DFT results

According to DFT (r2SCAN), ordered NaNbTe0.5S1.5 (R3m) (temperature: 300) has a largest eigenvalue of κ_lat (r2SCAN, phonon BTE, T = 300 K) of 10.99 W m⁻¹ K⁻¹, a r2SCAN phonon thermal conductivity κ_ph in the direction of poorest heat conduction at 300 K of 1.72 W m⁻¹ K⁻¹, a lattice thermal conductivity anisotropy κ_max/κ_min at 300 K (r2SCAN) of 6.4, a κ_L (avg., isotopically pure, 300 K, r2SCAN-BTE) of 8.05 W m⁻¹ K⁻¹, an average frequency-normalised phonon broadening at 300 K at the r2SCAN level of 1.0 % and an off-diagonal fraction κ_OD/κ_L at 300 K (BTE, r2SCAN) of 1 %.

At the PET-MAD-S 1.6+D3(BJ) (machine-learned potential) level, Pb2HfTiO6 (I4/m) (-1.6% biaxial strain in the (001) plane) shows an E_strained − E_unstrained of 6.223 meV/atom and a mean in-plane stress σ_∥ (positive = tensile) of -4.944 GPa.

At the DFT (PBEsol) level, ordered Sc0.5Al0.5N (P4/mmm) (remark: without LO-TO splitting) shows a top zone-centre optical mode of 630 cm^-1.

According to hybrid DFT (HSE06), LaAsTe (Pnma) has a calculated band-gap energy of 0.4 eV.

At the SevenNet-0 (machine-learned potential) level, TaIrNiAl (P4mm) (remark: doubtful: it relaxed to a cell whose proportions differ from the given one's by over 8%) shows a lowest optical-branch frequency at the BZ center (negative for an imaginary mode) of 67.18 cm^-1.

At the DFT (PBEsol) level, TiW3C2N2 (P3m1) shows a cell parameter a of 2.882 Å, a c of 11.22 Å, a calculated density of 13.40 g/cm^3, an average nearest-neighbor distance of 2.156 Å, a shortest W nearest-neighbour distance of 2.131 Å and a longest W bond length in the first coordination shell of 2.210 Å.

According to DFT (r2SCAN), EuPd2As2 (I4/mmm) has a calculated density of 8.85 g/cm^3, a formation energy ΔE_cp relative to the most competing phases of -6 meV/atom, a cohesive energy of 4.10 eV per atom and a total DOS at the Fermi energy of 0.49 per eV per atom.

At the DFT (r2SCAN) level, MgMn4BeAs4 (P-4m2) shows a calculated density of 4.64 g/cm^3, a formation energy ΔE_cp relative to the most competing phases of 55 meV/atom and a cohesive energy of 3.41 eV per atom.

At the DFT (r2SCAN) level, Sr3Fe2O7 (I4/mmm) shows a K_0 of 139 GPa.

According to the Bethe-Salpeter equation (on r2SCAN's bands), Mg(SO3F)2·2H2O (P21/c) has an E_b^BSE (lowest singlet exciton) of 2.330 eV, an energy of the first bright exciton relative to the lowest singlet exciton of 1142 meV, a splitting between the lowest singlet and the first non-dark singlet of 357 meV, a total oscillator strength density of the lowest-lying bright exciton of 0.38 per nm³, a polarization-maximized oscillator strength of the lowest bright excitonic transition of 1.1 per nm³ and an E(S_1) − E(T_1) of 225.7 meV.

At the r2SCAN+U level, CrVF5 (C2/c) shows a current spin polarization along the optimal direction of 0.0 %, a largest altermagnetic splitting between spin-up and spin-down bands of 0.00 eV, a mean altermagnetic band splitting of 0.000 eV and an E(lowest non-altermagnetic order) − E(lowest altermagnetic order) of -6.4 meV per magnetic atom.

According to r2SCAN+rVV10, TbB3O6 (C2/c) has an ε(0) of 9.

At the r2SCAN+rVV10 level, CsCl (P-6m2) shows a calculated band-gap energy of 5.4 eV. When CsCl (Pm-3m) is measured, the band gap is 8.3 eV.

According to PET-OMAD-S (machine-learned potential), BaCd (Pm-3m) has a K_0 of 23 GPa.

At the DFT (PBEsol) level, TlSbO3 (R-3) shows a lowest optical-branch frequency at the BZ center (negative for an imaginary mode) of 54.77 cm^-1.

At the DFT (r2SCAN) level, Sr3Au2O6 (P1) shows a net magnetic moment μ of 0.0 Bohr magnetons per atom.